Computed values

Q: What does MACE-MPA-0 (machine-learned potential) give for Ag2CoSnS4 (space group Fmm2)?
A: The volume of the unit cell is 727.5 Å³, the number of atoms in the cell is 32 and the volume per atom is 22.73 Å³.

Task: estimate the PBEsol result for Ti3W3Al2 (space group R32).
Answer: volume of the unit cell (hexagonal axes, 24 atoms) 371.2 Å³

Q: What does r²SCAN give for Cs4BeAsP (space group R3m)?
A: The volume of the unit cell (hexagonal axes) is 885.4 Å³ and the number of formula units Z is 3.

Q: What does CHGNet 0.3.0 (machine-learned potential) give for ordered Cd2P3I0.5Cl0.5 (space group C2)?
A: The volume of the unit cell (24 atoms) is 582.7 Å³.

Task: estimate the HSE06 result for AgAl5 (space group P-62m).
Answer: volume of the unit cell 100.8 Å³ and number of atoms in the cell 6

Q: What does PBEsol give for ordered CaAl0.5Ga3.5 (space group C222)?
A: The volume of the unit cell (20 atoms) is 391.6 Å³.

Q: What does HSE06 give for ordered Mg0.75Zn0.25S0.5Se0.5 (space group Pm)?
A: The volume of the unit cell is 188.8 Å³ and the number of atoms in the cell is 8.

Q: What does r²SCAN give for CoCuSn2 (space group P-6m2)?
A: The volume of the unit cell (Z = 2) is 140.5 Å³.